Calculated properties

Co₃Fe₄ (R3̄m) / r2SCAN+SOC / magnetocrystalline anisotropy constant: -0.24 MJ/m³ / spin contribution to the magnetization: 2.44 T
TiMnTeO₆ (P3̄1c) / r2SCAN+SOC / magnetocrystalline anisotropy constant: -0.15 MJ/m³ / magnetocrystalline anisotropy (MCA): -0.099 meV per magnetic atom
Zr6FeIn2 (P-62m) / r2SCAN+SOC / magnetocrystalline anisotropy constant: 0.13 MJ/m³ / magnetocrystalline anisotropy (MCA): 0.16 meV per magnetic atom
AuCuMn (I4mm) / r2SCAN+SOC / magnetocrystalline anisotropy constant: -1.94 MJ/m³ / magnetocrystalline anisotropy (MCA): -0.53 meV per magnetic atom / spin contribution to the magnetization: 1.08 T